Calculated properties

compound	space group	system	functional	remark	specific surface energy [J/m²]
Sr₃V₂O₈	R-3m	(0001) slab, Sr-terminated, with 3 O beneath	r2SCAN	-	0.80
antifluorite Li₂S	-	(331) slab	r2SCAN	-	0.53
TlDyTe₂	R-3m	(10-14) slab, Te-terminated, with TlDy beneath	r2SCAN+rVV10	-	0.43
Mn₄OF₆	P4₂/nmc	(201) slab, terminated by 3 F, with O, 3 F and 4 Mn beneath	r2SCAN+U	-	0.57
HfCoAl2	Cmcm	(130) surface, no spin	r2SCAN	-	2.11
KPt₂S₃	R-3m	(0001) slab, K-terminated, with 3 S beneath	r2SCAN	-	0.18
Ga16Ge8TeS7	I-4	(114) surface	r2SCAN	-	0.69
CdZn₂O₃	Cc	(22-1) slab	r2SCAN+rVV10	may be polar	1.50
La₂PN	R-3m	(10-17) slab	r2SCAN	-	0.75
Y₃Ni₂Si₂	Immm	(100) slab, 6.0 Å film	MACE-MPA-0 (machine-learned potential)	-	1.44
HfFe₂Si₂	Pbcm	(110) slab	r2SCAN	-	2.10
RhCoPt₂	R-3m	(11-20) slab, 4.0 Å film	PET-OMat-S (machine-learned potential)	-	2.15